Calculations on orthorhombic WRuIr2 (space group Amm2) with PBEsol+DMFT yield a γ of 3.880 mJ/(mol K²).
Calculations on tetragonal Zn9Ni2Au (space group P4/mmm) with PBEsol+DMFT yield a γ of 9.23 mJ/(mol K²).
Calculations on tetragonal W2Mo2Si7Ge (space group I4mm) with PBEsol+DMFT yield a γ of 2.30 mJ/(mol K²).
Calculations on trigonal V2W (10-10) (space group P-3m1) (3.7 Å thick) with PBEsol+DMFT yield a γ of 13.440 mJ/(mol K²).
Calculations on LiSc2Ni (space group P4/mmm) (on the lattice of MgSc2Ni) with PBEsol+DMFT yield a γ of 9.116 mJ/(mol K²).
Calculations on monoclinic VPt3S8 (space group C2/m) with PBEsol+DMFT yield a γ of 47.04 mJ/(mol K²).
With PBEsol+DMFT, we obtain for HfZrIr2Co2In2 (space group P-4m2) (-2.4% biaxial strain in the (001) plane, other dimensions held) a γ of 39.984 mJ/(mol K²).
With PBEsol+DMFT, we obtain for hexagonal NbNi7 (space group P-6m2) a γ of 26.008 mJ/(mol K²).